{"compound": "KMgBiCl6", "space_group": "#149", "method": "PET-MAD-S 1.6 (machine-learned potential)", "formation energy [eV/atom]": -1.78}
{"compound": "Y4Ru3Au", "space_group": "P4/mmm", "method": "DFT-r2SCAN", "formation energy [eV/atom]": -0.49}
{"compound": "Ag4TiTe4", "space_group": "#121", "method": "GAM", "formation energy [eV/atom]": -0.14}
{"compound": "Y2Zn2Te", "space_group": "#187", "method": "DFT-r2SCAN", "formation energy [eV/atom]": -0.90}
{"compound": "ZrMoSe4", "space_group": "#187", "method": "RPA@r²SCAN", "formation energy [eV/atom]": -0.96}
{"compound": "La3Cr4AmO12", "space_group": "#6", "method": "r²SCAN+U", "formation energy [eV/atom]": -3.12}
{"compound": "SrLaOsO6", "space_group": "#163", "method": "DFT-r2SCAN", "formation energy [eV/atom]": -2.28}
{"compound": "Gd0.75Y0.25NbO4", "space_group": "#15", "system": "disordered solid solution", "method": "DFT-r2SCAN", "formation energy [eV/atom]": -3.42}
{"compound": "Mo2SSeTe2", "space_group": "#156", "method": "HSE06+D3(BJ)", "formation energy [eV/atom]": -0.58}
{"compound": "Co2Cu3Al3", "space_group": "#47", "method": "SOGGA", "remark": "doubtful: it includes the strain energy of another functional's geometry", "formation energy [eV/atom]": -0.22}
{"compound": "Ag9Li", "space_group": "#47", "method": "DFT-PBEsol", "formation energy [eV/atom]": -0.04}
{"compound": "Ir2ZnGe", "space_group": "P4/mmm", "method": "rev-vdW-DF2", "formation energy [eV/atom]": -0.15}